Simulation summary

* Pt3ZnSi5 in C2/c: DFT-r2SCAN position of the reflectivity dip 430 nm, reflectivity at the dip 34 %
* C12H11N3O5 in P21: r²SCAN+rVV10 energy above hull (E_hull) 290 meV/atom, cohesive energy 5.02 eV/atom, ρ 1.60 g/cm³
* TaSe2 in R-3m: rVV10 heat of formation -0.71 eV/atom
* BaMgRhIn2 in No. 123: DFT-r2SCAN barium electric field gradient (V_zz) 0.54 ×10²¹ V/m², EFG asymmetry (Ba) 0.00, Ba quadrupolar coupling constant C_Q (absolute value) 3.07 MHz, highest-frequency Ba NQR line 1.53 MHz, magnesium electric field gradient (V_zz) -3.72 ×10²¹ V/m², EFG asymmetry (Mg) 0.00